DFT results

[WC] KNaMnH6 (F-43m) (remark: another spin order may be lower): magnetic moment per formula unit = 3.00 μB
[PBEsol] CoFe (R-3m): net moment per formula unit = 4.00 μB